First-principles data

| Crystal | Symmetry | Theory | Hyperbolic bandwidth [eV] | Mean interband ε″ (800–2500 nm) |
|---|---|---|---|---|
| YCuGe | P6$_{3}$/mmc | r2SCAN | 0.20 | 26 |
| PdAuTe$_{4}$ | P2/m | r²SCAN+rVV10 | 0.00 | 49 |
| Sr4IrAu | P4/mmm | r2SCAN | 0.00 | 27 |
| La$_{2}$Pt$_{4}$AuSi$_{3}$ | P$\bar{4}$m2 | r2SCAN | 0.00 | 34 |
| In4Sn | C2/m | r2SCAN | 0.00 | 55 |
| YZnGa | Immm | r2SCAN | 0.00 | 23 |
| ScAu$_{2}$Sn | Cmcm | r2SCAN | 0.00 | 35 |
| Ta4AlC2S | P-6m2 | r2SCAN | 0.11 | 46 |
| CaPdAgGe2 | I-4m2 | r2SCAN | 0.00 | 19 |
| Ca$_{3}$Y$_{4}$S$_{8}$ | C2/m | r2SCAN | 0.00 | 0.89 |
| Ba$_{2}$Ag$_{4}$Zn$_{3}$Sn | P$\bar{4}$m2 | r2SCAN | 0.00 | 46 |
| Nb$_{6}$PdPt | I4/mmm | r2SCAN | 0.00 | 60 |
| BaIr$_{2}$Zn$_{3}$ | Cmcm | r2SCAN | 0.00 | 40 |
| Nb$_{4}$C$_{2}$SbAs | P$\bar{6}$m2 | r2SCAN | 0.00 | 37 |
| NiAl$_{3}$ | Cmcm | r2SCAN | 0.00 | 47 |
| Sc$_{3}$Zr$_{8}$ | C2/m | r2SCAN | 0.00 | 45 |
| Sc$_{2}$RhCu | Pmma | r2SCAN | 0.00 | 32 |
| BaAc2Tl3 | P4/mmm | r2SCAN | 0.00 | 34 |
| Mg$_{2}$In$_{3}$Sn$_{4}$ | C2/m | r2SCAN | 0.00 | 72 |
| AuInGa$_{2}$ | P2$_{1}$/m | r2SCAN | 0.00 | 63 |
| SrPd$_{2}$InSi | P4/nmm | r2SCAN | 0.00 | 35 |
| Y6Pd2Ga | Immm | r2SCAN | 0.00 | 39 |
| Nb12Zn3Al | Pmmm | r2SCAN | 0.00 | 54 |
| BaRh$_{3}$ | R$\bar{3}$m | r2SCAN | 0.00 | 55 |
| Mg5In4Sn | P4/mmm | r2SCAN | 0.15 | 22 |
| Ca$_{4}$IrAu | C2/c | r2SCAN | 0.00 | 33 |
| CoAl$_{6}$ | Cmcm | r2SCAN | 0.00 | 69 |
| Sc4MgPd5 | P4/mmm | r2SCAN | 0.00 | 19 |
| Ba$_{3}$Zn$_{8}$Ga$_{3}$ | C2/m | r2SCAN | 0.00 | 37 |
| YMgNi$_{2}$ | Amm2 | r2SCAN | 0.00 | 42 |
| La6TeSe3S2 | C2/m | r²SCAN+rVV10 | 0.00 | 12 |